| formula | symmetry | method | estimated depth of the Ce³⁺ 5d level below the conduction band edge [eV] |
|---|---|---|---|
| calcium yttrium beryllium oxide (CaY₂BeO₅) | No. 33 | PBEsol, at the ground state's structure | 0.11 |
| Gd₃SiO₅N | No. 36 | PBEsol, at the ground state's structure | 0.74 |
| potassium gadolinium iodide (K₃GdI₆) | No. 5 | r2SCAN+U, at the ground state's structure | 0.73 |